Simulation summary

tetragonal Ta<sub>2</sub>Ge (I4/mcm)
functional: MACE-MPA-0 (machine-learned potential)
formation energy: -0.30 eV per atom

ScSb3Se6 (R-3m)
functional: rev-vdW-DF2
formation energy: -0.62 eV per atom